Within AM05, Rb₂LiZrOF₅ in I4mm is found to have a unit cell volume of 315.9 Å³ and a number of atoms in the cell of 20.

Within PET-OMAD-S (machine-learned potential), Te in Pm-3m is found to have a unit cell volume (1 atom) of 31.12 Å³.

VNi in P2/m was studied in HSE06, where its unit cell volume (6 atoms) equals 68.97 Å³.

Within r2SCAN+rVV10, YSCl in Pmmn is found to have a unit cell volume of 158.9 Å³ and a number of formula units Z of 2.

Sb₂Se₃ in C2/m was studied in r2SCAN+D3(BJ), where its unit cell volume equals 271.2 Å³ and its number of atoms in the cell equals 10.

primitive-mixed CuAu Cu₂ZnSnS₄ was studied in HSE06, where its unit cell volume equals 161.4 Å³ and its number of formula units Z equals 1.

Hf2TiNbN4 in I-4m2 was studied in PBE, where its unit cell volume equals 175.8 Å³, its number of formula units Z equals 2 and its volume per atom equals 10.99 Å³.

TaI₄ in C2/m was studied in r2SCAN+rVV10, where its unit cell volume (Z = 4) equals 722.4 Å³.

Within PET-MAD-S 1.6+D3(BJ) (machine-learned potential), Mg₃Hg₂STe₄ in Cm is found to have a unit cell volume of 635.6 Å³ and a number of formula units Z of 2.

HfRu₃C in R-3m was studied in PBEsol, where its unit cell volume (hexagonal axes) equals 197.7 Å³, its number of atoms in the cell equals 15 and its volume per atom equals 13.18 Å³.

Within SCAN+rVV10, CrGa in P4/nmm is found to have a unit cell volume (Z = 2) of 50.81 Å³ and a volume per atom of 12.70 Å³.

CaSc2Au3 in P4/mmm was studied in r2SCAN, where its unit cell volume equals 123.9 Å³ and its number of formula units Z equals 1.

ScPtPdIn in F-43m was studied in optB88-vdW, where its unit cell volume (16 atoms) equals 284.5 Å³.

Ti₃Fe₂In in P4/mmm was studied in r2SCAN+rVV10, where its unit cell volume (Z = 1) equals 88.36 Å³.

Within HSE06, ZnSiO₃ in P-1 is found to have a unit cell volume of 126.2 Å³, a number of atoms in the cell of 10 and a volume per atom of 12.62 Å³.

Within r2SCAN+rVV10, TlBO₂ in R-3c is found to have a unit cell volume (hexagonal axes) of 1084 Å³ and a number of formula units Z of 18.

MoTaSe₂Te₂ in P3m1 was studied in r2SCAN+D3(BJ), where its unit cell volume equals 142.2 Å³ and its number of formula units Z equals 1.

Within PBEsol, CrCoCuIn in P4/nmm is found to have a unit cell volume (Z = 2) of 108.0 Å³.

Within rVV10, In₂TeS₄ in C2/m is found to have a unit cell volume of 374.2 Å³ and a number of atoms in the cell of 14.

Within rigid-ion Morse (force field), ordered Mg₀.₅Zn₀.₅O in P4/nmm is found to have a unit cell volume of 74.32 Å³, a number of atoms in the cell of 8 and a volume per atom of 9.290 Å³.

Within PBEsol, CuSnBi in F-43m is found to have a unit cell volume (12 atoms) of 283.9 Å³.

Within PBEsol, ordered Zr₀.₄Ti₀.₆N in Immm is found to have a unit cell volume of 207.7 Å³, a number of atoms in the cell of 20 and a volume per atom of 10.39 Å³.

BaSrZn2SiAl in P3m1 was studied in PET-MAD-S 1.6 (machine-learned potential), where its unit cell volume (6 atoms) equals 159.1 Å³.

Within PET-OMat-S (machine-learned potential), HgZn₂Sn₃P₆ in P-4m2 is found to have a unit cell volume of 290.6 Å³ and a number of formula units Z of 1.